Task: estimate the PET-OMat-S (machine-learned potential) result for VSi3 (I4/mmm) (remark: without LO-TO splitting).
Answer: highest optical phonon frequency at Γ 316 1/cm

Q: What does DFT-r2SCAN give for cadmium pyrosulfate (C2)?
A: The net magnetic moment μ is 0.00 Bohr magnetons per atom.